DFT results

HSE06 run on PdSeTe (No. 156) finished: volume of the unit cell (3 atoms) = 66.07 Å³